* MnRb₂S₄V (space group No. 70): r2SCAN+rVV10 net magnetic moment 0.00 μB/atom